Simulation summary

## CoPt2S4 (Imma), neutral Pt vacancy, site 4e at 0 0.25 0.63, Pt-rich
r²SCAN results
unrelaxed formation energy: 0.67 eV
change of net moment: 0.0 μB

## V₄SnO₁₂ (C2, no. 5), neutral vanadium vacancy (Vac_V), site 4c at 0.21 0.51 0.5, V-rich
r²SCAN results
unrelaxed formation energy: 16.27 eV
change of net moment: 1 μB

## TiSnO4 (Cmmm), neutral O vacancy, site 4g at 0.3 0 0, O-rich
r²SCAN results
unrelaxed formation energy: 4.88 eV
change of net moment: 0.0 μB

## ReMg₃H₇ (P6₃/mmc, no. 194), neutral H vacancy (V_H), site 2c at 1/3 2/3 0.25, H-rich
r²SCAN results
remark: Another defect let the crystal relax to a form that is 2 meV per atom lower, so the crystal is unstable at 0 K, and these numbers are for the undistorted form
unrelaxed formation energy: 1.27 eV
change of net moment: 1 μB

## Co21Sn2B6 (Fm-3m), neutral Sn vacancy, Sn-rich
r²SCAN results
unrelaxed formation energy: 2.36 eV

## GaCs₆Sb₃ (P2₁/m, no. 11), neutral Sb vacancy (V_Sb), site 2e at 0.07 0.25 0.77, Sb-rich
r2SCAN+rVV10 results
unrelaxed formation energy: 2.97 eV
change of net moment: 1 μB

## xifengite (Fe₅Si₃), neutral Fe vacancy (V_Fe), site 4d at 1/3 2/3 0, Fe-rich
r²SCAN results
remark: Another defect let the crystal relax to a form that is 3 meV per atom lower, so the crystal may be unstable, though in a metal so small a gain may come from the sampling of k-points
unrelaxed formation energy: 1.27 eV
change of net moment: 2.2 μB

## RuY₃ (Pnma, no. 62), neutral Ru vacancy (V_Ru), Ru-rich
r²SCAN results
unrelaxed formation energy: 1.94 eV
change of net moment: 0.0 μB

## W₃Ti (Fm3̄m, no. 225), neutral Ti vacancy (V_Ti), Ti-rich
r²SCAN results
unrelaxed formation energy: 4.12 eV
change of net moment: 0.0 μB

## AlPtCa (Pnma, no. 62), neutral Al vacancy (V_Al), Al-rich
r²SCAN results
unrelaxed formation energy: 2.32 eV
change of net moment: 0.0 μB

## ScIr3B4 (P63/m), neutral Ir vacancy, Ir-rich
r²SCAN results
unrelaxed formation energy: 3.75 eV
change of net moment: 0.0 μB

## CoVSi (Pnma, no. 62), neutral Co vacancy (Vac_Co), Co-rich
r²SCAN results
unrelaxed formation energy: 2.32 eV
change of net moment: 1 μB

## Pd₅La (P6/mmm, no. 191), neutral La vacancy (V_La), La-rich
r²SCAN results
unrelaxed formation energy: 6.08 eV
change of net moment: 0.0 μB

## CoBaP₂O₇ (P1̄, no. 2), neutral P vacancy (V_P), site 2i at 0.29 0.69 0.9, P-rich
r2SCAN+U results
unrelaxed formation energy: 16.07 eV
change of net moment: 1 μB

## Ti₆C₅ (C2/m, no. 12), neutral Ti vacancy (V_Ti), site 8j at 0.24 0.18 0.25, Ti-rich
r²SCAN results
unrelaxed formation energy: 7.46 eV
change of net moment: 0.0 μB

## Ga₂GeO₅ (Pnnm, no. 58), neutral Ga vacancy (V_Ga), site 4g at 0.13 0.36 0, Ga-rich
r²SCAN results
unrelaxed formation energy: 11.39 eV
change of net moment: 1 μB

## IrB (Cmcm, no. 63), neutral B vacancy (V_B), B-rich
r²SCAN results
unrelaxed formation energy: 1.20 eV
change of net moment: 0.0 μB

## ZnNi₃La₃ (Cmcm, no. 63), neutral La vacancy (V_La), site 8f at 0 0.29 0.1, La-rich
r²SCAN results
unrelaxed formation energy: 2.59 eV
change of net moment: 0.0 μB

## Sc₃YEr₂Tb₆ (C2/m, no. 12), neutral Er vacancy (V_Er), Er-rich
r²SCAN results
remark: Another defect let the crystal relax to a form that is 16 meV per atom lower, so the crystal is unstable at 0 K, and these numbers are for the undistorted form
unrelaxed formation energy: 1.70 eV
change of net moment without 4f moments: -0.8 μB

## antiperovskite SnSr₃O (Pm3̄m, no. 221), neutral O vacancy (V_O), O-rich
r2SCAN+rVV10 results
unrelaxed formation energy: 7.30 eV

## ordered NiGe₀.₂₅Si₀.₇₅ (P2₁/m, no. 11), neutral Si vacancy (V_Si), site 2e at 0.18 0.25 0.79, Si-rich
r²SCAN results
unrelaxed formation energy: 1.95 eV
change of net moment: 0.0 μB

## δ′-Ti₂N (I4₁/amd, no. 141), neutral N vacancy (V_N), N-rich
r²SCAN results
unrelaxed formation energy: 4.96 eV
change of net moment: 0.0 μB

## ZrRu3C (Pm-3m), neutral C vacancy, C-rich
r²SCAN results
unrelaxed formation energy: 0.40 eV
change of net moment: 0.0 μB

## hexagonal La₂O₃ (P3̄m1, no. 164), neutral O vacancy (V_O), site 1a at 0 0 0, O-rich
r²SCAN results
unrelaxed formation energy: 6.77 eV
change of net moment: 0.0 μB